TiFe14Al (space group No. 65) was studied in r²SCAN, where its ⟨q_Bader⟩(Ti) equals 1.22 e, its ⟨q_Bader⟩(Fe) equals -0.18 e and its ⟨q_Bader⟩(Al) equals 1.24 e.

LaGaAl2 (space group No. 40) was studied in r²SCAN, where its ⟨q_Bader⟩(La) equals 1.30 e, its ⟨q_Bader⟩(Ga) equals -0.91 e and its ⟨q_Bader⟩(Al) equals -0.20 e.

Within r²SCAN, MgTaCoRu (space group F-43m) is found to have a ⟨q_Bader⟩(Mg) of 1.59 e, a ⟨q_Bader⟩(Ta) of 1.03 e, a ⟨q_Bader⟩(Co) of -0.94 e and a ⟨q_Bader⟩(Ru) of -1.68 e.

Within r²SCAN+rVV10, La4BiTe7 (space group P-4m2) is found to have a ⟨q_Bader⟩(La) of 1.69 e, a ⟨q_Bader⟩(Bi) of -0.31 e and a ⟨q_Bader⟩(Te) of -0.92 e.